Mg₄MnTe₅ (I4̄, tetragonal), at T = 300 K by r2SCAN+rVV10 → percentage ratio of third-order to harmonic forces under classical thermal sampling 23, 4ph percentage of the scattering rate of heat-carrying modes 19, wave-like tunneling share of κ_L in percent 1
Li₂Ni₃AsO₈ (R3̄, rhombohedral), at T = 600 K by r2SCAN+U → percentage ratio of third-order to harmonic forces under classical thermal sampling 19, 4ph percentage of the scattering rate of heat-carrying modes 5, wave-like tunneling share of κ_L in percent 6
ZnTeO4 (C2/c), at 600 K by r²SCAN → percentage ratio of third-order to harmonic forces under classical thermal sampling 19, 4ph percentage of the scattering rate of heat-carrying modes 25, wave-like tunneling share of κ_L in percent 16
lanthanum orthoantimonate (LaSbO₄) (P2₁/c, monoclinic), at T = 600 K by r²SCAN → percentage ratio of third-order to harmonic forces under classical thermal sampling 20, 4ph percentage of the scattering rate of heat-carrying modes 13, wave-like tunneling share of κ_L in percent 28
ordered Ba₀.₅Ca₀.₅MgGe (P3̄m1, trigonal), at T = 300 K by r²SCAN → percentage ratio of third-order to harmonic forces under classical thermal sampling 17, 4ph percentage of the scattering rate of heat-carrying modes 17, wave-like tunneling share of κ_L in percent 18
Yb₄OCl₆ (P6₃mc, hexagonal), at T = 300 K by r²SCAN → percentage ratio of third-order to harmonic forces under classical thermal sampling 21, 4ph percentage of the scattering rate of heat-carrying modes 19, wave-like tunneling share of κ_L in percent 36
Ga(SO₄)F (C2/c, monoclinic), at T = 600 K by r²SCAN → percentage ratio of third-order to harmonic forces under classical thermal sampling 18, 4ph percentage of the scattering rate of heat-carrying modes 34, wave-like tunneling share of κ_L in percent 25
potassium thioantimonite (K₃SbS₃) (P2₁3, cubic), at T = 300 K by r2SCAN+rVV10 → percentage ratio of third-order to harmonic forces under classical thermal sampling 24, 4ph percentage of the scattering rate of heat-carrying modes 11, wave-like tunneling share of κ_L in percent 30
RbTmO₂ (R3̄m, rhombohedral), at T = 600 K by r²SCAN → percentage ratio of third-order to harmonic forces under classical thermal sampling 25, 4ph percentage of the scattering rate of heat-carrying modes 21, wave-like tunneling share of κ_L in percent 6
SrMg3(CO3)4 (R32), at 300 K by r²SCAN → percentage ratio of third-order to harmonic forces under classical thermal sampling 13
ottemannite tin sesquisulfide, at T = 300 K by r2SCAN+rVV10 → percentage ratio of third-order to harmonic forces under classical thermal sampling 17, 4ph percentage of the scattering rate of heat-carrying modes 10, wave-like tunneling share of κ_L in percent 7
dizirconium silicide (Zr₂Si) (I4/mcm, tetragonal), at T = 600 K by r²SCAN → percentage ratio of third-order to harmonic forces under classical thermal sampling 16, 4ph percentage of the scattering rate of heat-carrying modes 7, wave-like tunneling share of κ_L in percent 1